formula  space group  case  functional  remark  result
corundum (alumina)  -  Ge–Cl complex (Ge_Al–Cl_O)  DFT-r2SCAN  -  binding energy (positive = bound) for (Cl_O–Ge_Al)⁺² from Cl_O⁺¹ + Ge_Al⁺¹ -0.58 eV; binding energy (positive = bound) for (Cl_O–Ge_Al)⁰ from Cl_O⁺¹ + Ge_Al⁻¹ 1.21 eV; binding energy (positive = bound) for (Cl_O–Ge_Al)⁻¹ from Cl_O⁺¹ + Ge_Al⁻² 2.02 eV
4H-silicon carbide  -  F–vacancy complex (Fᵢ–V_Si)  DFT-HSE06  v_Si–F_i(+1) can rearrange into a lower defect; v_Si–F_i can rearrange into a lower defect; v_Si can rearrange into a lower defect  binding energy (positive = bound) for (V_Si–Fᵢ)⁺¹ from V_Si⁰ + Fᵢ⁺¹ 3.63 eV
HfZrO₄ (HZO)  Pc  oxygen–hafnium divacancy (V_O–V_Hf), ordered arrangement of the alloy atoms  PBE0  v_Hf–v_O(-4) may not be converged; v_Hf can rearrange into a lower defect  binding energy (positive = bound) for (V_Hf–V_O)⁻⁴ from V_Hf⁻⁴ + V_O⁰ 0.26 eV
low quartz (silica)  -  C–B complex (C_Si–B_Si)  PBE0  -  binding energy (positive = bound) for (B_Si–C_Si)⁰ from B_Si⁰ + C_Si⁰ 1.00 eV; binding energy (positive = bound) for (B_Si–C_Si)⁻¹ from B_Si⁻¹ + C_Si⁰ -0.16 eV
baddeleyite-type hafnium oxide  -  Ti–Si complex (Ti_Hf–Si_Hf)  DFT-HSE06  some electrons of Si_Hf–Ti_Hf(-3) may be the host's own; some electrons of Si_Hf(-2) may be the host's own  binding energy (positive = bound) for (Si_Hf–Ti_Hf)⁻³ from Si_Hf⁻² + Ti_Hf⁻¹ -0.09 eV
zinc-blende InP  F-43m  Sn on In's site next to interstitial H  DFT-HSE06  -  binding energy (positive = bound) for EF at the VBM -0.29 eV; binding energy (positive = bound) for EF at midgap -0.29 eV; binding energy (positive = bound) for EF at the CBM 0.86 eV; binding energy (positive = bound) for neutral defects 0.91 eV
zinc-blende ZnS  F-43m  Ag on Zn's site next to Al on Zn's site  DFT-HSE06  -  binding energy (positive = bound) for EF at the VBM 0.12 eV; binding energy (positive = bound) for EF at midgap 0.50 eV; binding energy (positive = bound) for EF at the CBM 0.50 eV; binding energy (positive = bound) for neutral defects 3.28 eV
InGaZnO4  P2/m  N on O's site next to a vacancy of Zn, an ordered alloy  DFT-HSE06  the host may rearrange around N_O–v_Zn(+5); N_O–v_Zn(+5) may not be converged; N_O–v_Zn can rearrange into a lower defect; N_O(+5) may not be converged; the host may rearrange around v_Zn(+1); a lower state of v_Zn(+1) may be missing  binding energy (positive = bound) for EF at the VBM 3.34 eV
tetragonal rutile tin dioxide  -  Zn–F complex (Zn_Sn–F_O)  DFT-r2SCAN  -  binding energy (positive = bound) for (F_O–Zn_Sn)⁰ from F_O⁺¹ + Zn_Sn⁻¹ 1.05 eV; binding energy (positive = bound) for (F_O–Zn_Sn)⁻¹ from F_O⁺¹ + Zn_Sn⁻² 1.46 eV
beta-Si3N4  P63/m  O on N's site next to Si on N's site  PBE0  -  binding energy (positive = bound) for (O_N–Si_N)⁺² from O_N⁺¹ + Si_N⁺¹ -0.68 eV; binding energy (positive = bound) for (O_N–Si_N)⁰ from O_N⁺¹ + Si_N⁻¹ 0.73 eV
2H-MoS2  P63/mmc  C on S's site next to O on S's site  DFT-HSE06  C_S–O_S(-1) has its parts in two layers  binding energy (positive = bound) for EF at midgap -0.03 eV; binding energy (positive = bound) for EF at the CBM -0.05 eV
HfSiO4  I41/amd  vacancy of Hf next to interstitial H  DFT-r2SCAN  the host may rearrange around v_Hf–H_i(+1)  binding energy (positive = bound) for (V_Hf–Hᵢ)⁺¹ from V_Hf⁰ + Hᵢ⁺¹ 1.92 eV